Calculated properties

| formula | space group | system | theory | remark | result |
|---|---|---|---|---|---|
| Ga3AlSb4 | P-43m | Sb on Ga's site | r2SCAN+rVV10 with HSE06 band edges | further charges may be stable | emission bandwidth at 300 K for electron capture by a center of charge +2 0.16 eV |
| aluminium orthovanadate | C2/m | Si-for-vanadium substitution (Si(V)) | r2SCAN with HSE06 band edges | further charges may be stable | emission bandwidth at 300 K for electron capture by a center of charge 0 0.69 eV |
| Ca5Si2N6 | C2/m | N self-interstitial (N(i)) | r2SCAN with HSE06 band edges | further charges may be stable | emission bandwidth at 300 K for electron capture by a center of charge 0 0.68 eV |
| BaSi4O9 | P321 | Cr-for-Si substitution (Cr(Si)), site 6g at 0.15 0.66 0.41 | r2SCAN with HSE06 band edges | - | FWHM at 300 K of the luminescence from hole capture by a centre of charge -1 0.79 eV |
| BaHfSi3O9 | P-6c2 | K on Ba's site | r2SCAN with HSE06 band edges | further charges may be stable | emission bandwidth at 300 K for electron capture by a center of charge 0 0.82 eV |
| HgCd7Te8 | F-43m | Te antisite on the Hg site (Te(Hg)) | DD-RSH-CAM | further charges may be stable | emission bandwidth at 300 K for electron capture by a center of charge +1 0.34 eV |
| MgZnSe2 | Pna21 | Li-for-Zn substitution (Li(Zn)) | r2SCAN+rVV10 with HSE06 band edges | further charges may be stable | emission bandwidth at 300 K for electron capture by a center of charge 0 0.41 eV |
| CaAu2O4 | I41/a | F on O's site | r2SCAN with HSE06 band edges | further charges may be stable | FWHM at 300 K of the luminescence from hole capture by a centre of charge 0 0.47 eV |
| Mg2VN3 | Cmc21 | vanadium antisite on the Mg site | r2SCAN with HSE06 band edges | further charges may be stable | FWHM at 300 K of the luminescence from hole capture by a centre of charge +1 0.50 eV |
| In7AlAs8 | F-43m | Ni-for-In substitution (Ni(In)), site 4a at 0 0 0 | r2SCAN+rVV10 with HSE06 band edges | - | FWHM at 300 K of the luminescence from hole capture by a centre of charge -1 0.18 eV |
| MgGaF5 | C2221 | Si on Ga's site | r2SCAN with HSE06 band edges | further charges may be stable | FWHM at 300 K of the luminescence from hole capture by a centre of charge 0 0.95 eV |
| C7H6N4Zn | C2/c | H monovacancy (V(H)), site 8f at 0.01 0.24 0.88 | r2SCAN+rVV10 with HSE06 band edges | - | emission bandwidth at 300 K for electron capture by a center of charge +1 0.49 eV |
| MgHgCd2S4 | I-42m | Hg monovacancy (V(Hg)) | r2SCAN+rVV10 with HSE06 band edges | further charges may be stable | emission bandwidth at 300 K for electron capture by a center of charge -1 0.41 eV |
| orthorhombic lanthanum gallium oxide | Pnma | N-for-O substitution (N(O)), site 8d at 0.23 0.54 0.73 | r2SCAN with HSE06 band edges | - | emission bandwidth at 300 K for electron capture by a center of charge 0 0.60 eV |
| Li3AlF6 | Pna21 | Li vacancy, site 4a at 0.13 0.65 0.49 | r2SCAN with HSE06 band edges | further charges may be stable | emission bandwidth at 300 K for electron capture by a center of charge 0 0.99 eV |
| BaMgBiF | P4/nmm | F monovacancy (V(F)) | r2SCAN+rVV10 with HSE06 band edges | - | FWHM at 300 K of the luminescence from hole capture by a centre of charge 0 0.31 eV |
| sodium metathioborate | R-3c | S monovacancy (V(S)), site 18e at 0.24 0 0.25 | r2SCAN with HSE06 band edges | further charges may be stable | FWHM at 300 K of the luminescence from hole capture by a centre of charge 0 0.65 eV |
| Cs2Ac2ZrSe6 | C2/m | Hf-for-Ac substitution (Hf(Ac)) | r2SCAN+rVV10 with HSE06 band edges | further charges may be stable | FWHM at 300 K of the luminescence from hole capture by a centre of charge 0 0.30 eV |
| N-diniobium pentoxide | - | O monovacancy (V(O)), site 4i at 0.3 0 0.78 | r2SCAN with HSE06 band edges | further charges may be stable; By its imaginary polar vibration the perfect crystal would distort at 0 K, and these numbers are for the undistorted form | FWHM at 300 K of the luminescence from hole capture by a centre of charge +1 0.68 eV |
| aluminium thiophosphate | P-42c | As-for-S substitution (As(S)) | r2SCAN+rVV10 with HSE06 band edges | - | FWHM at 300 K of the luminescence from hole capture by a centre of charge -1 0.36 eV |
| dibarium titanate | P21/c | Nb-for-Ti substitution (Nb(Ti)) | DD-RSH-CAM | - | FWHM at 300 K of the luminescence from hole capture by a centre of charge 0 0.84 eV |
| silicon(IV) selenide | P21/c | B-for-Si substitution (B(Si)), site 4e at 0.36 0.2 0.36 | r2SCAN+rVV10 with HSE06 band edges | - | emission bandwidth at 300 K for electron capture by a center of charge 0 0.40 eV |
| CdZnTe2 | P-4m2 | vanadium-for-Zn substitution | r2SCAN+rVV10 with HSE06 band edges | - | emission bandwidth at 300 K for electron capture by a center of charge +1 0.28 eV |
| Ca3AlN3 | P21/c | Li-for-Ca substitution (Li(Ca)), site 4e at 0.35 0.72 0.8 | r2SCAN with HSE06 band edges | further charges may be stable | emission bandwidth at 300 K for electron capture by a center of charge 0 0.50 eV |
| tetragonal calcium wolframate | - | Li-for-Ca substitution (Li(Ca)) | r2SCAN with HSE06 band edges | - | emission bandwidth at 300 K for electron capture by a center of charge 0 0.69 eV |
| BaAl(BO3)F2 | P-62c | K on Ba's site | r2SCAN with HSE06 band edges | further charges may be stable | emission bandwidth at 300 K for electron capture by a center of charge 0 0.92 eV |
| CaAl2O(BO3)2 | R-3c | F-for-O substitution (F(O)), site 6a at 0 0 0.25 | r2SCAN with HSE06 band edges | - | FWHM at 300 K of the luminescence from hole capture by a centre of charge -1 0.88 eV |
| Ba3Al2F12 | Pnnm | S-for-F substitution (S(F)), site 4g at 0.04 0.86 0 | r2SCAN with HSE06 band edges | further charges may be stable | FWHM at 300 K of the luminescence from hole capture by a centre of charge -1 0.65 eV |
| Bi6SeO12 | R-3 | N-for-O substitution (N(O)), site 18f at 0.04 0.16 0.89 | r2SCAN with HSE06 band edges | - | FWHM at 300 K of the luminescence from hole capture by a centre of charge -1 0.60 eV |
| SrBi6O4(PO4)4 | P-1 | F-for-O substitution (F(O)), site 2i at 0.32 0.91 0.9 | r2SCAN with HSE06 band edges | further charges may be stable | FWHM at 300 K of the luminescence from hole capture by a centre of charge -1 0.62 eV |
| Mg2CdZnO4 | I-42m | Li-for-Mg substitution (Li(Mg)) | r2SCAN with HSE06 band edges | further charges may be stable | emission bandwidth at 300 K for electron capture by a center of charge 0 0.56 eV |
| Cd4Te3S | Pmn21 | Te antisite on the Cd site (Te(Cd)), site 2a at 0 0.83 0.46 | r2SCAN+rVV10 with HSE06 band edges | - | emission bandwidth at 300 K for electron capture by a center of charge +1 0.34 eV |